Simulation summary

Q: What does r2SCAN+rVV10 with HSE06 band edges give for a Cl vacancy defect in C<sub>16</sub>H<sub>13</sub>ClO<sub>2</sub>S (P-1, No. 2) (reservoirs: phases into which the host would decompose) (remark: further charges may be stable)?
A: The formation energy with Fermi level at valence band top (charge 0) is 1.88 eV and the formation energy with Fermi level at valence band top (charge -1) is 5.05 eV.